DFT results

At the r2SCAN+rVV10 level, ordered LaTe2Se0.5S0.5 (space group Amm2, #38) shows an rms displacement of La along the a axis at 298 K of 0.089 Å, a root mean square displacement (RMSD) of La along the crystallographic b axis at 298 K of 0.087 Å, a r.m.s. amplitude of thermal vibration of La along the c-axis at T = 298 K of 0.094 Å, an rms displacement of Te along the a axis at 298 K of 0.093 Å, a root mean square displacement (RMSD) of Te along the crystallographic b axis at 298 K of 0.092 Å and a r.m.s. amplitude of thermal vibration of Te along the c-axis at T = 298 K of 0.109 Å.